| compound | space group | case | measured | functional | result |
|---|---|---|---|---|---|
| OH2BrCl3 | Cm | - | - | optB86b-vdW | density 2.40 g/cc; energy above the convex hull of competing phases 55 meV per atom |
| Ni12H | P-3m1 | - | - | r2SCAN | density 9.12 g/cc; energy above the convex hull of competing phases 20 meV per atom; atomisation energy per atom 4.46 eV per atom; DOS at EF 1.29 per eV per atom |
| NaBaCoH6 | F-43m | - | - | r2SCAN | density 3.44 g/cc; energy above the convex hull of competing phases -26 meV per atom; atomisation energy per atom 2.88 eV per atom |
| CaBeGa | P-6m2 | - | - | PBEsol | density 3.51 g/cc; DOS at EF 0.45 per eV per atom |
| LaNb4 | P4/nmm | spin-paired calculation | - | PBE | density 7.96 g/cc; atomisation energy per atom 6.32 eV per atom; DOS at EF 1.56 per eV per atom |
| fcc lithium | - | (110) plane strained biaxially by +3.6% | unstrained Li (ccp, Fm-3m): density 0.5445 g/cm³ (78 K) | PBEsol | density 0.545 g/cc; average nearest-neighbor distance ⟨dNN⟩ 2.978 angstrom; shortest Li–neighbor distance in the first coordination shell 2.978 angstrom; maximum first-shell bond length around lithium 3.169 angstrom; lattice strain perpendicular to the (110) planes -2.649 % |
| B3 zinc oxide | - | +2% strain applied along the [001] axis | unstrained ZnO (hexagonal, P63mc): density 5606 kg/m³ (293 K) | PBEsol | density 5.723 g/cc; average nearest-neighbor distance ⟨dNN⟩ 1.972 angstrom; shortest Zn–neighbor distance in the first coordination shell 1.972 angstrom; maximum first-shell bond length around zinc 1.972 angstrom; average lateral strain -0.872 % |
| Cs3Ta2Te6 | Cm | - | - | r2SCAN | density 5.26 g/cc; atomisation energy per atom 3.70 eV per atom; DOS at EF 0.121 per eV per atom |
| Nb2ZrCN2 | P3m1 | - | - | r2SCAN | density 7.708 g/cc; average nearest-neighbor distance ⟨dNN⟩ 2.228 angstrom; cell parameter a 3.184 angstrom; lattice parameter c 7.779 angstrom; average Nb-site bond length (6 nearest neighbors) 2.228 angstrom |
| SnPo | P-3m1 | - | - | r2SCAN+rVV10 | density 7.05 g/cc; energy above the convex hull of competing phases 36 meV per atom; atomisation energy per atom 3.08 eV per atom; DOS at EF 0.05 per eV per atom |
| cobalt trifluoride | R-3c | - | density 3.88 g/cm³ (hexagonal), cohesive energy 3.77 eV per atom (heats of formation) | r2SCAN | density 4.01 g/cc; energy above the convex hull of competing phases -120 meV per atom; atomisation energy per atom 4.00 eV per atom |
| Au2ICl | I41md | - | - | rev-vdW-DF2 | density 7.82 g/cc; energy above the convex hull of competing phases 26 meV per atom |
| Ba3H2Cl4 | P21/m | - | - | r2SCAN+rVV10 | density 3.81 g/cc; atomisation energy per atom 4.02 eV per atom |
| InGeSe3 | P-31m | - | - | vdW-DF3-opt2 | density 5.50 g/cc; energy above the convex hull of competing phases -31 meV per atom |
| TbRhIn5 | P4/mmm | - | - | PBE | density 8.45 g/cc; energy above the convex hull of competing phases -17 meV per atom; DOS at EF 0.35 per eV per atom |
| UHf2N2 | R-3m | - | - | r2SCAN | density 13.63 g/cc; energy above the convex hull of competing phases 94 meV per atom; atomisation energy per atom 6.99 eV per atom; DOS at EF 0.64 per eV per atom |